First-principles data

GaMnLa3S7 (P63) by DFT-r2SCAN → avg. spin mag. moment per Mn (own + induced) 4.91 μB
VMgO3 (Pnma) by r2SCAN+U → avg. spin mag. moment per V (own + induced) 1 μB
Zr4Cu3SrO12 (Im-3) by r2SCAN+U → avg. spin mag. moment per Cu (own + induced) 1 μB
RhCaSr2O6 (P21/c) by DFT-r2SCAN → avg. spin mag. moment per Rh (own + induced) 2.9 μB
RhYBa2O6 (Fm-3m) by DFT-r2SCAN → avg. spin mag. moment per Rh (own + induced) 1.99 μB
VCuKCl5 (C2/c) by r2SCAN+U → avg. spin mag. moment per V (own + induced) 2 μB
RuSnLi4O6 (C2) by DFT-r2SCAN → avg. spin mag. moment per Ru (own + induced) 1.99 μB
CoGa2S4 (I-4) by DFT-r2SCAN → avg. spin mag. moment per Co (own + induced) 3 μB